Computed values

SevenNet-l3i5+D3(BJ) (machine-learned potential) predicts that InAlPAs in Cc has a unit-cell volume of 385.6 Å³, a number of atoms in the cell of 16 and a volume per atom of 24.10 Å³.
r²SCAN predicts that PdTl2F6 in Fm-3m has a unit cell volume of 624.0 Å³ and a number of formula units Z of 4.